When Br₂Li₄NNa in R3̄m is calculated with PBEsol+D3(BJ), the conventional cell volume (hexagonal axes) is 376.9 Å³ and the number of formula units Z is 3.
We ran Stillinger-Weber (force field) on zinc-blende CdSe in F4̄3m and found that its conventional cell volume is 221.4 Å³ and its number of atoms in the cell is 8.
When YTl2InCl6 in R3 is calculated with PBEsol, the conventional cell volume (hexagonal axes, 30 atoms) is 980.5 Å³.
When Mo₅NbTaTi in Immm is calculated with PBEsol, the conventional cell volume (16 atoms) is 252.6 Å³ and the volume per atom is 15.79 Å³.
When Co₄Ge₃Nb₄Si in P4̄3m is calculated with revTPSS, the conventional cell volume is 177.2 Å³, the number of formula units Z is 1 and the volume per atom is 14.76 Å³.
When AlNbO₄ in Pnnm is calculated with r²SCAN+rVV10, the conventional cell volume (24 atoms) is 270.5 Å³.
We ran PBEsol on MgSSe₄Zn₄ in I4̄m2 and found that its conventional cell volume is 448.8 Å³ and its number of formula units Z is 2.
We ran MACE-MPA-0 (machine-learned potential) on RuIr5 in Cmmm and found that its conventional cell volume (Z = 2) is 171.6 Å³.
We ran Hartree-Fock on CuGaTe₄Zn₂ in I4̄2m and found that its conventional cell volume is 508.4 Å³ and its number of atoms in the cell is 16.
When As₄In₄SZn in R3m is calculated with GAM, the conventional cell volume (hexagonal axes) is 875.0 Å³ and the number of atoms in the cell is 30.
When GaB5N5P in P3m1 is calculated with r²SCAN+rVV10, the conventional cell volume is 111.1 Å³ and the number of formula units Z is 1.
When As₄Cd₂GeSn in I4̄ is calculated with PBEsol0, the conventional cell volume is 414.3 Å³ and the number of formula units Z is 2.